DFT results

tetragonal Pd8Os (I4/mmm) | PBEsol+DMFT | Sommerfeld coefficient γ 26.532 mJ/(mol K²)
orthorhombic PdNiLaCa (Amm2) | r²SCAN | hull distance 48 meV atom⁻¹ | cohesive energy 4.16 eV per atom | total density of states (TDOS) at EF 0.56 per eV per atom | bare electronic specific heat coefficient γ 5.24 mJ/(mol K²) | crystallographic density Dx 6.14 g/cm3